First-principles data

Hf2Au2In [P42/mnm]
functional: DFT-r2SCAN
worst-axis resistivity scaling figure of merit ρ<sub>0</sub> × λ: 52.6 ×10⁻¹⁶ Ω m²

Cs<sub>3</sub>B<sub>6</sub>H<sub>12</sub>Se<sub>4</sub>Br [P6<sub>3</sub>mc]
functional: DFT-r2SCAN
remark: without LO-TO splitting
highest phonon wavenumber at q = 0 (without LO–TO splitting): 2548 cm⁻¹